{"compound": "FeRu3Si2", "space_group": "P4/mmm", "method": "r2SCAN", "energy above the ground-state hull [meV atom⁻¹]": 57, "cohesive energy of the solid [eV per atom]": 5.96, "density of states at the Fermi energy [per eV per atom]": 0.31, "unrenormalised electronic heat capacity coefficient [mJ/(mol K²)]": 4.38, "mass density [g/cm^3]": 9.11}